First-principles data

Calculations on Ge on Mg's site in Ag2MgGeS4 (space group I-4) (in the growth that favours it most) with r2SCAN with HSE06 band edges (remark: further charges may be stable) yield a formation energy with Fermi level at valence band top (charge +2) of -1.20 eV, a formation energy with Fermi level at valence band top (charge +1) of -0.13 eV and a formation energy with Fermi level at valence band top (charge 0) of 0.97 eV.
Calculations on orthorhombic trilithium tantalate (Li$_3$TaO$_4$) (space group Pmn2$_1$) with DFT-r2SCAN yield a static dielectric constant of 6.1.
With r2SCAN+rVV10, we obtain for TaRuTe4 (space group Pmn21) a volume of 26.0 Å³ per atom.
With DFT-r2SCAN, we obtain for monoclinic radium europium uranium oxide (Ra$_2$EuUO$_6$) (space group P2$_1$/c) a formation energy of -3.33 eV per atom.
With r2SCAN+rVV10, we obtain for melt-quenched amorphous Al–La–Ti–O (29.9 at.% Al, 6.3 at.% La, 3.1 at.% Ti and 60.6 at.% O) (remark: a learned potential made the glass) a Cahill-Pohl minimum thermal conductivity at 300 K of 1.2 W/(m K), a Cahill-Pohl minimum thermal conductivity at high temperature of 1.4 W/(m K), a longitudinal speed of sound of 6.51 km/s and a transverse speed of sound of 3.50 km/s.
With DFT-r2SCAN, we obtain for LiTiTe2 (space group P-3m1) a width of hyperbolic range of 0.35 eV and a mean interband ε2 from 800 to 2500 nm of 9.6.
With DFT-HSE06, we obtain for rhombohedral calcium iridate (CaIrO$_3$) (space group R-3c) a sizes of the largest moments within atomic spheres (Ir) of 0.48 μB and a sizes of the largest moments within atomic spheres (O) of 0.11 μB.
With DFT-r2SCAN, we obtain for Rb3Cm(PO4)2 (space group P-3m1) a field gradient Vzz (P) of -2.71 ×10²¹ V/m² and a field gradient's asymmetry (P) of 0.00.